First-principles data

Li₂Cd₃B₂S₇ (#1) by DFT (r2SCAN) → magnetic moment 0.00 μB per atom
ThAl (Cmcm) by DFT (r2SCAN) → formation energy -0.36 eV per atom
Na₂LiF₃ (#71) by PET-MAD-S 1.6+D3(BJ) (machine-learned potential) (remark: doubtful: the cell and its end members may not have kept one structure) → energy of mixing from LiF and NaF in the Fm-3m structure 44.41 meV/atom
CuI with 10^16.5 sulfur dopant atoms per cubic centimetre, synthesized at 250 °C with the anion share set to 0.75 by VASP (PBEsol with hybrid band edges) → log10 of the holes per cm³ 18.82, log10 of the compensating charge per cm³ 17.15, log10 of the solubility per cm³ 17.25, supersaturation -0.0391 eV
Li₃Pd₂Bi₂ (#160) by DFT-PBEsol → calculated band gap 0.00 eV
RbCu₂H₃ (#63) by DFT (r2SCAN) → formation energy -0.09 eV per atom
Dy₆Cu₁₆Al₇ (#225) by DFT (r2SCAN) → volume 15.8 Å³ per atom
Ac2MgSb4 (P-4m2) by DFT (r2SCAN) → volume 33.2 Å³ per atom
Li₄NiN₂ (#71) by DFT (r2SCAN) → largest atomic moment 1.13 μB, magnetisation 0.00 T, lead of parallel spins over the best other order -55.9 meV per magnetic atom
Na₂SBr₆ (#148) by r²SCAN+rVV10 → volume 27.5 Å³ per atom
Hf₂ZrSb (#82) by DFT (r2SCAN) → formation energy -0.47 eV per atom
AgNbMoO6 (P21) by r²SCAN with independent particles and HSE06's gap, at 589 nm → birefringence at 589 nm, if that lies below the direct gap 0.169, refractive index at 589 nm, if that lies below the direct gap 2.49
dolomite-type Mg₀.₅Cd₀.₅CO₃, sheared by +5.4% between the [11̄00] and [0001] axes by PBE+D3(BJ) → calculated band gap 3.49 eV
YTlTe2 (R-3m) by DFT-PBEsol → lowest optical phonon at the zone centre (negative if imaginary) 46.87 cm⁻¹, mean lattice thermal conductivity at 300 K 1.269 W/(m K), lattice thermal conductivity across the c axis at 300 K 1.282 W/(m K), lattice thermal conductivity along the c axis at 300 K 1.244 W/(m K), mean lattice thermal conductivity at 300 K with a single isotope of each element 1.271 W/(m K)
half-Heusler HoAuPb by vdW-DF3-opt2 → density 12.26 g/cm³, energy above competing phases -3 meV/atom, states at Fermi level 0.07 per eV per atom
orthorhombic Ca₂Si (#62) by hybrid DFT (HSE06) → magnetic moment 0.00 μB per atom